First-principles data

Crystal  Space group  Case  Functional  Remark  Result
NiMg$_{2}$  Fddd, orthorhombic  -  DFT (r2SCAN)  -  Re(ε) at 633 nm -2.4; imaginary part of the dielectric function at 633 nm 17
Ge$_{6}$SiO$_{8}$  F$\bar{4}$3m, cubic  -  DFT (PBEsol)  -  atomic volume 15.8 Å³/atom
a-SiN (atomic ratio Si:N = 58:42, ρ = 2.717 g/cm³)  -  -  r2SCAN+rVV10  a learned potential made the glass; this method failed its lab check; its conductivities tend to be low  AF thermal conductivity at 300 K 1.04 W/m·K; thermal diffusivity α at 300 K 0.538 mm²/s
TaCu$_{3}$Se$_{2}$S$_{2}$  Cmm2, orthorhombic  -  DFT (r2SCAN)  -  heat of formation -0.66 eV/atom
Zn$_{4}$ZrLa  P6/mmm, hexagonal  -  DFT (r2SCAN)  -  ρ × λ (worst axis) 101 ×10⁻¹⁶ Ω m²
C$_{14}$H$_{16}$B$_{2}$FeO$_{4}$  C2/m, monoclinic  57Fe Mössbauer parameters  r2SCAN+rVV10  -  δ$_{IS}$ (Fe, rel. to α-Fe) 0.41 mm/s; QS(Fe) 1.88 mm/s; EFG V$_{zz}$ (Fe) 11.2 ×10²¹ V/m²; electric field gradient asymmetry η at the iron nucleus 0.29
NiCoIr$_{6}$  C2/m, monoclinic  moments aligned in the same direction  SOGGA  -  net spin moment 0.14 μ_B/atom
GaRu$_{3}$La$_{3}$  Cmcm, orthorhombic  -  DFT (r2SCAN)  -  Ga 4s orbital occupancy per atom 1.1; mean energy of the filled gallium 4s states measured from the Fermi level -6.84 eV; Ga 4p orbital occupancy per atom 2.0; mean energy of the filled gallium 4p states measured from the Fermi level -2.60 eV
Ta$_{2}$Ca$_{2}$O$_{7}$  C2/m, monoclinic  N$_\text{O}$, 2c site at fractional coordinates (0, 0, 0.5), growth optimized for forming this defect  r2SCAN with HSE06 band edges  further charges may be stable  defect formation energy at the valence band maximum (q = +2) -0.96 eV; defect formation energy at the valence band maximum (q = +1) 0.73 eV; defect formation energy at the valence band maximum (q = 0) 2.34 eV; defect formation energy at the valence band maximum (q = -1) 4.64 eV
Al$_{6}$Pt$_{3}$Ca  P2$_{1}$/m, monoclinic  -  DFT (r2SCAN)  -  spectral width of the hyperbolic regime 0.00 eV; absorptive part ε$_{2}$ of the interband dielectric function averaged from 800 to 2500 nm 30
Pu$_{2}$CuKCl$_{8}$  P$\bar{1}$, triclinic  -  r2SCAN+rVV10  -  conduction-band effective mass 16.00 m_e
fcc palladium(111)/orthorhombic Ba$_{2}$ZnSb$_{2}$(010) contact  -  -  r2SCAN+rVV10 with HSE06 band edges  this method failed a lab check: a barrier's change between two metals on one substrate  φ$_{Bn}$ 0.328 eV; φ$_{Bp}$ 0.287 eV